Simulation summary

compound; space group; method; remark; result
CoAl4; Cmmm; r2SCAN; -; "conventional cell volume 149.3 Å³; number of atoms in the cell 10"
CuAu2AsSe4; I-42m; TM; -; "conventional cell volume 378.9 Å³; number of atoms in the cell 16; volume per atom 23.68 Å³"
Li3Ag5Si4P8; P2; r2SCAN; -; "conventional cell volume 362.2 Å³; number of atoms in the cell 20; volume per atom 18.11 Å³"
Ti2Nb3B6; Cmmm; r2SCAN; -; "conventional cell volume 230.3 Å³; number of atoms in the cell 22"
Ti₂Pd₅; C2/c, no. 15; SevenNet-0 (machine-learned potential); -; "conventional cell volume 433.3 Å³; number of atoms in the cell 28"
MgCo₂O₃; Immm, no. 71; r2SCAN; not the ground state; "conventional cell volume 113.7 Å³; number of atoms in the cell 12; volume per atom 9.477 Å³"
cubic ZrAl₃; -; PBEsol; -; "conventional cell volume 67.46 Å³; number of atoms in the cell 4; volume per atom 16.86 Å³"
AgRhS₂; R3̄m, no. 166; HSE06; -; "conventional cell volume (hexagonal axes, 12 atoms) 232.1 Å³; volume per atom 19.34 Å³"
NbWS₂Se₂; P3m1, no. 156; GFN1-xTB (tight binding); doubtful: it relaxed to a cell whose proportions differ from the given one's by over 8%; conventional cell volume (Z = 2) 207.5 Å³
BiTh₃Se₄I; Pm, no. 6; HSEsol; -; conventional cell volume (9 atoms) 241.2 Å³
ordered Ba₀.₅Ca₀.₅CuAs; P3̄m1, no. 164; r2SCAN; -; "conventional cell volume (6 atoms) 133.7 Å³; volume per atom 22.29 Å³"
AuCu; Pm3̄m, no. 221; rSCAN; -; conventional cell volume (2 atoms) 29.36 Å³